r2SCAN predicts that AgTi5 [Cmmm] has a mean Bader basin volume (Ag) of 26.3 Å³.

r2SCAN gives the (111) surface of NdHO [P4/nmm] (ending in H2O2 over 4 Nd, from the bulk band edges) (remark: 4f levels left out) a surface ionization energy of 4.20 eV.

r2SCAN+rVV10 predicts that Pnma Co2Si(001) on Pnma Ba3GeO(010) has a shortest distance across of 1.70 Å and an interface dipole of 2.72 eV.

r2SCAN gives a film of NbB2 on GaAs (001) an interface energy of 1.22 J/m².